formula & symmetry & case & theory & result \\
\hline
Zr$_{3}$NbRh$_{2}$ & P4/mmm & - & r2SCAN & cell volume per atom 18.5 A^3/atom \\
BaCu$_{2}$Al$_{9}$ & I4$_{1}$/amd & - & r2SCAN & cell volume per atom 17.6 A^3/atom \\
Li2MgGeTe4 & I-4 & +2% biaxial strain in the (001) plane & CHGNet 0.3.0 (machine-learned potential) & energy difference ΔE with respect to the unstrained lattice 0.742 meV/atom; mean in-plane normal stress in the tension-positive convention 0.190 GPa \\
LuFe$_{2}$B$_{2}$ & I4/mmm & - & r2SCAN & stiffness coefficient c$_{11}$ 280 GPa; stiffness coefficient c$_{12}$ 236 GPa; stiffness coefficient c$_{13}$ 97.9 GPa; stiffness coefficient c$_{33}$ 336 GPa; stiffness coefficient c$_{44}$ 148 GPa; stiffness coefficient c$_{66}$ 206 GPa \\